Simulation summary

Compound, Symmetry, System, Method, Remark, Result
kyanite-type Al2GeO5, "P-1, No. 2", temperature: 300, DFT-r2SCAN, -, "lattice thermal conductivity along the most conductive direction at 300 K (BTE, r2SCAN) 24.37 W/(m·K); mean κ_lat at 300 K with no phonon–isotope scattering (r2SCAN phonon BTE) 21.96 W/(m·K); four-phonon contribution to the total scattering rate of heat-carrying phonons at 300 K (BTE, r2SCAN) 1.7 %; mean free path above which phonons carry half of the heat at 300 K (Boltzmann transport, r²SCAN) 125.0 nm; lattice thermal conductivity along the a axis at 300 K from the Boltzmann transport equation with r2SCAN 22.63 W/(m·K); κL along b at 300 K (r2SCAN, phonon BTE) 19.61 W/(m·K)"
Ga4SnSb2Te, "I-42m, No. 121", -, r2SCAN+rVV10, -, "lattice thermal conductivity along the most conductive direction at 300 K (BTE, r2SCAN) 14.90 W/(m·K)"
Ca2Si3O8, "C2/m, No. 12", -, DFT-r2SCAN, -, "lattice thermal conductivity along the most conductive direction at 300 K (BTE, r2SCAN) 6.41 W/(m·K)"
chalcopyrite Ga2AsP, -, -, r2SCAN+rVV10, -, "lattice thermal conductivity along the most conductive direction at 300 K (BTE, r2SCAN) 41.89 W/(m·K)"
YTeBr, "Pmmn, No. 59", -, r2SCAN+rVV10, -, "lattice thermal conductivity along the most conductive direction at 300 K (BTE, r2SCAN) 6.00 W/(m·K)"
Ag2BiZn2AlTe2O12, "I4_1/acd, No. 142", temperature: 300, DFT-r2SCAN, -, "lattice thermal conductivity along the most conductive direction at 300 K (BTE, r2SCAN) 1.84 W/(m·K); mean κ_lat at 300 K with no phonon–isotope scattering (r2SCAN phonon BTE) 1.70 W/(m·K); four-phonon contribution to the total scattering rate of heat-carrying phonons at 300 K (BTE, r2SCAN) 10.5 %; mean free path above which phonons carry half of the heat at 300 K (Boltzmann transport, r²SCAN) 38.1 nm; lattice thermal conductivity along the a axis at 300 K from the Boltzmann transport equation with r2SCAN 1.84 W/(m·K); κL along b at 300 K (r2SCAN, phonon BTE) 1.84 W/(m·K)"
ZnPbP8, "P4/nmm, No. 129", temperature: 300, DFT-r2SCAN, -, "lattice thermal conductivity along the most conductive direction at 300 K (BTE, r2SCAN) 4.76 W/(m·K); mean κ_lat at 300 K with no phonon–isotope scattering (r2SCAN phonon BTE) 3.95 W/(m·K); four-phonon contribution to the total scattering rate of heat-carrying phonons at 300 K (BTE, r2SCAN) 7.4 %; mean free path above which phonons carry half of the heat at 300 K (Boltzmann transport, r²SCAN) 19.0 nm; lattice thermal conductivity along the a axis at 300 K from the Boltzmann transport equation with r2SCAN 4.76 W/(m·K); κL along b at 300 K (r2SCAN, phonon BTE) 4.76 W/(m·K)"
K2B2S5, "Pbcn, No. 60", temperature: 300, DFT-r2SCAN, -, "lattice thermal conductivity along the most conductive direction at 300 K (BTE, r2SCAN) 0.50 W/(m·K); mean κ_lat at 300 K with no phonon–isotope scattering (r2SCAN phonon BTE) 0.48 W/(m·K); four-phonon contribution to the total scattering rate of heat-carrying phonons at 300 K (BTE, r2SCAN) 22.7 %; mean free path above which phonons carry half of the heat at 300 K (Boltzmann transport, r²SCAN) 6.6 nm; lattice thermal conductivity along the a axis at 300 K from the Boltzmann transport equation with r2SCAN 0.46 W/(m·K); κL along b at 300 K (r2SCAN, phonon BTE) 0.50 W/(m·K)"
perovskite sodium antimonate, -, -, DFT-r2SCAN, -, "lattice thermal conductivity along the most conductive direction at 300 K (BTE, r2SCAN) 8.88 W/(m·K)"
Cu2HgSiTe2S2, "C2, No. 5", -, r2SCAN+rVV10, -, "lattice thermal conductivity along the most conductive direction at 300 K (BTE, r2SCAN) 1.71 W/(m·K)"
Y2SiTe, "I4_1/amd, No. 141", "temperature: 300, grain: 20", r2SCAN+rVV10, "without scattering by electrons; metallic, and in good metals electrons carry most of the heat; the lattice part leaves out scattering by electrons, so may be too high", "lattice thermal conductivity along the most conductive direction at 300 K (BTE, r2SCAN) 14.77 W/(m·K); mean κ_lat at 300 K with no phonon–isotope scattering (r2SCAN phonon BTE) 13.68 W/(m·K); lattice thermal conductivity along the a axis at 300 K from the Boltzmann transport equation with r2SCAN 14.77 W/(m·K); κL along b at 300 K (r2SCAN, phonon BTE) 14.77 W/(m·K); κL along c at 300 K (r2SCAN-BTE) 10.34 W/(m·K)"
Na2MgSi, "P4/nmm, No. 129", -, r2SCAN+rVV10, -, "lattice thermal conductivity along the most conductive direction at 300 K (BTE, r2SCAN) 2.14 W/(m·K)"